{"formula": "Al1 Cu1 Te2", "sg": "P42/m", "xc": "PET-OMat-S (machine-learned potential)", "formation energy from the elements [eV/atom]": -0.23}